First-principles data

1. Fe3Co8Be2Si3 (Pm-3m): r2SCAN largest atomic moment 2.88 μB, magnetisation 1.13 T, size of the spin polarisation at Fermi level 96 %, lead of parallel spins over the best other order 129 meV per magnetic atom
2. KNbO₂F (P4/mmm): r2SCAN+rVV10 largest atomic moment 0.47 μB, magnetisation 0.00 T, size of the spin polarisation at Fermi level 0.0 %, lead of parallel spins over the best other order -31 meV per magnetic atom
3. TiCuSb (F-43m): r2SCAN+rVV10 largest atomic moment 1.19 μB, magnetisation 0.00 T, size of the spin polarisation at Fermi level 0.0 %, lead of parallel spins over the best other order -108 meV per magnetic atom
4. ScTiFe2Co4 (P4/mmm): r2SCAN largest atomic moment 3.17 μB, magnetisation 1.22 T, size of the spin polarisation at Fermi level 57 %, lead of parallel spins over the best other order 245.6 meV per magnetic atom
5. ScNi5 (P6/mmm): r2SCAN largest atomic moment 0.52 μB, magnetisation 0.30 T, size of the spin polarisation at Fermi level 50 %, lead of parallel spins over the best other order 27 meV per magnetic atom
6. CrAsTe₃ (R3m): r2SCAN+rVV10 largest atomic moment 3.20 μB, magnetisation 0.00 T, lead of parallel spins over the best other order -4 meV per magnetic atom
7. V₂Os (P-3m1): r2SCAN largest atomic moment 0.46 μB, magnetisation 0.02 T, size of the spin polarisation at Fermi level 29 %, lead of parallel spins over the best other order 2 meV per magnetic atom
8. Cr₃S₄ (I4₁/amd): r2SCAN largest atomic moment 3.24 μB, magnetisation 0.92 T, size of the spin polarisation at Fermi level 100 %, lead of parallel spins over the best other order 54 meV per magnetic atom; vs experiment: Cr3S4 (monoclinic, C2/m): ordered moment = 2.3 μB (for Cr, neutron diffraction)